First-principles data

cubic Ca4SO3 (Pm-3m, cubic) by revPBE+D3(BJ) (remark: doubtful: the cell and its end members may not have kept one structure) => energy of mixing ΔE_mix (reference states: CaO and CaS, both in space group Fm-3m) 243.8 meV/atom